| Formula | Space group | Theory | Remark | Magnetic moment [μB/formula unit] |
|---|---|---|---|---|
| BeB2C2 | Pmmn | r²SCAN | - | 0.00 |
| WTe2 | Pmn21 | r2SCAN+D3 | - | 0.00 |
| Rb2ZrF6 | P-3m1 | r2SCAN+U | - | 0.00 |
| Rb2Cr4O7 | Cm | PBE+U | another spin order may be lower | 12.00 |
| HgPd2F6 | R3 | r²SCAN | - | 0.00 |
| Ag2S | P212121 | r²SCAN | - | 0.00 |
| ZrV3Ru4 | Im-3m | LDA (VWN) | another spin order may be lower | 1.02 |
| Lu2GaNbO6 | P2_1/c | r²SCAN | - | 0.00 |
| KAuSe | Cmcm | r2SCAN+rVV10 | - | 0.00 |
| CuCo7 | P4/mmm | GGA-PBEsol | another spin order may be lower | 11.34 |
| Ti2FeIr2PdAl2 | P-4m2 | PBEsol+SOC | another spin order may be lower | 0.57 |
| KVMoF6 | P4/nmm | r2SCAN+U | - | 0.00 |